First-principles data

crystal & symmetry & theory & result \\
\hline
Ga$_{2}$Na$_{2}$S$_{3}$Se & R3m, #160 & rev-vdW-DF2 & unit cell volume (hexagonal axes) 618.8 Å³; number of formula units Z 3; volume per atom 25.78 Å³ \\
CrCdSi$_{4}$O$_{10}$ & P4/ncc, #130 & PBEsol & unit-cell volume (Z = 4) 813.7 Å³; volume per atom 12.71 Å³ \\
InCu$_{2}$Tm & Fm$\bar{3}$m, #225 & PET-OMat-S (machine-learned potential) & unit cell volume 282.8 Å³; number of formula units Z 4 \\
anti-CdCl2-type Cs$_{2}$O & R$\bar{3}$m, #166 & r2SCAN & cell volume (hexagonal axes, 9 atoms) 308.1 Å³; volume per atom 34.23 Å³ \\
BaAu3Si & R3m & HSE06 & unit cell volume (hexagonal axes, Z = 3) 350.7 Å³ \\
SnGe$_{3}$O$_{8}$ & Immm, #71 & PET-OMat-S+D3(BJ) (machine-learned potential) & unit cell volume 247.4 Å³; number of formula units Z 2 \\
Hg & R$\bar{3}$m, #166 & r2SCAN+D3(BJ) & unit cell volume (hexagonal axes) 76.83 Å³; number of atoms in the cell 3 \\
fcc Ag & - & PBEsol & unit cell volume (4 atoms) 66.59 Å³ \\
ScSr$_{2}$SbO$_{6}$ & I4/m, #87 & PBE & unit cell volume 268.7 Å³; number of formula units Z 2 \\
SnPt$_{2}$Sc & P4/mmm, #123 & PBEsol & volume of the conventional unit cell (4 atoms) 69.86 Å³ \\
Sr2AgO4 & I4/mmm & PET-OMat-S (machine-learned potential) & cell volume (Z = 2) 209.3 Å³ \\
cubic perovskite AlLaO$_{3}$ & - & PBEsol & conventional cell volume 53.82 Å³; number of atoms in the cell 5; volume per atom 10.76 Å³ \\
In$_{2}$TaZr$_{3}$C$_{2}$ & P3m1, #156 & r2SCAN & conventional cell volume 140.7 Å³; number of formula units Z 1; volume per atom 17.59 Å³ \\
BiFe$_{2}$O & I4$_{1}$/amd, #141 & PBEsol & volume of the conventional unit cell (Z = 4) 255.2 Å³ \\
ordered FeTe$_{0.5}$S$_{1.5}$ & Pm, #6 & PBEsol & unit cell volume (6 atoms) 89.71 Å³ \\
ZrI$_{4}$ & P2/c, #13 & LDA & unit cell volume (Z = 2) 381.3 Å³ \\
Pd2Ga & Pnma & r2SCAN & unit cell volume (12 atoms) 175.4 Å³ \\
Al$_{6}$Ti$_{2}$Y & P6/mmm, #191 & HISS & cell volume V 155.4 Å³; number of atoms in the cell 9 \\
CrMo$_{2}$VN$_{4}$ & P$\bar{3}$m1, #164 & PBE & unit cell volume 75.21 Å³; number of atoms in the cell 8 \\
NiCdMg$_{3}$Ca$_{2}$S$_{7}$ & Pc, #7 & r2SCAN & volume of the conventional unit cell 639.2 Å³; number of formula units Z 2; volume per atom 22.83 Å³ \\
NaSi13C12H9 & P1 & r2SCAN & unit cell volume (35 atoms) 411.6 Å³; volume per atom 11.76 Å³ \\
NiAsSe & P2$_{1}$3, #198 & r2SCAN & volume of the unit cell 199.4 Å³; number of atoms in the cell 12 \\
Al$_{4}$PtRh$_{3}$ & R$\bar{3}$m, #166 & TM & unit cell volume (hexagonal axes, 24 atoms) 322.5 Å³; volume per atom 13.44 Å³ \\
Hf$_{2}$PbSiO$_{8}$ & I$\bar{4}$2m, #121 & r2SCAN & unit cell volume 264.0 Å³; number of formula units Z 2 \\